First-principles data

| compound | symmetry | case | method | remark | result | observed |
|---|---|---|---|---|---|---|
| amorphous Ga₂O₃ | - | Fe-on-Ga substitution, site-averaged, EF at the VBM, referenced to bcc Fe and α-Ga | r²SCAN | the same calculation in HSE06 failed its lab check; a learned potential made the glass | defect formation energy (q = +1) 0.60 eV; defect formation energy (q = 0) 1.26 eV; defect formation energy (q = -1) 4.02 eV | - |
| MnPbK₂I₆ | R3̄ | - | r2SCAN+U+rVV10 | - | energy separation to the next valence band of the same spin 0.05 eV | - |
| Ag2GeTe3 | Cc | - | r2SCAN with spin–orbit coupling | The undoped crystal's own electrons and holes change the coefficient by 10 μV/K or more up to 10¹⁹ per cm³ at 300 K, up to 10¹⁹ at 600 K and up to 10²⁰ at 900 K, and the second set's often at heavier doping and lower temperature too. Those values, of which some even have their sign reversed, hang on the gap, and on giving electrons and holes the same relaxation time. r2SCAN usually makes a gap too narrow. HSE06 gives these bands a gap of 0.27 eV | intrinsic electrical conductivity divided by the relaxation time at 300 K 0.24 ×10¹⁸ per Ω m s; intrinsic electrical conductivity divided by the relaxation time at 600 K 1.1 ×10¹⁸ per Ω m s; intrinsic electrical conductivity divided by the relaxation time at 900 K 2.9 ×10¹⁸ per Ω m s | - |
| RuMnTa₂ | P4/mmm | - | r²SCAN | - | interband contribution to ε2 at 3 eV 26; interband contribution to ε2 at 5 eV 15 | - |
| SnCu₃Ba₄O₉ | Pm3̄n | - | r²SCAN | - | mean force-constant self-term for Ba 116 N/m; mean force-constant self-term for Cu 200 N/m; mean force-constant self-term for Sn 383 N/m; mean force-constant self-term for O 134 N/m | - |
| hexagonal Ti₅Si₃ (101̄0)/tetragonal HfO₂ (100) interface, lattice match 2 | - | - | r2SCAN+rVV10 | this method failed a lab check: work of separation | ideal work of separation (W_sep) 2.73 J/m2 | - |
| monoclinic NiP₂ | - | - | revTPSS | - | formation enthalpy -0.32 eV per atom | formation enthalpy = -40 kcal/mol, or -0.578 eV/atom (298 K) |
| Pa₃LiRb₄Te₈ | R3̄m | - | r2SCAN+rVV10 | - | principal component of the electric field gradient at the lithium site 0.00 ×10²¹ V/m² | - |
| CuPO₄ | P2₁/c | - | r²SCAN | - | principal component of the electric field gradient at the phosphorus site -0.65 ×10²¹ V/m²; EFG asymmetry parameter η at the P site 0.41 | - |
| NiAgF₆ | R3̄ | - | r2SCAN+U | - | E_hull 26 meV per atom; ρ 4.75 g/cm³ | - |
| La substituting for Ni at the NiSi(001)/Si(001) interface | - | 1.12·10¹⁴ at./cm² | HSE | another sort of site lies lower; an idealized interface; the same calculation in r2SCAN failed its lab check | change in the conduction-band Schottky barrier with dopant segregation (doped − undoped) -0.27 eV | - |
| RaSr3Mn4O12 | P-6m2 | - | r2SCAN+U | - | average electron effective mass 3.10 m_0 | - |
| BiGa | P4/nmm | - | GGA-PBEsol | - | incompressibility 44 GPa | - |
| Al₂MgO₄ spinel | - | biaxially strained by -3% in the (110) plane | r²SCAN | - | ρ 3.733 g/cm³; average nearest-neighbor distance 1.884 angstrom; shortest O–neighbor distance in the first coordination shell 1.877 angstrom; distance from O to its farthest first-shell neighbor 1.922 angstrom; relative change in the (110) interplanar spacing 2.078 % | unstrained Al2MgO4 (spinel, Fd-3m): density = 3.55 g/cm³ (specific gravity of mineral) |
| AlMgLa | P6̄2m | - | r²SCAN | - | incompressibility 49 GPa | - |
| ZnAs2O4 | P42/mbc | - | r²SCAN | - | second-order elastic constant C11 69.8 GPa; second-order elastic constant C12 57.3 GPa; second-order elastic constant C13 32.6 GPa; second-order elastic constant C33 155 GPa; second-order elastic constant C44 29.2 GPa; second-order elastic constant C66 39.0 GPa | - |